DFT results

At the PBEsol level, monoclinic Co<sub>3</sub>FeSi<sub>2</sub> (C2/m, #12) shows a unit-cell volume (Z = 2) of 126.4 Å³.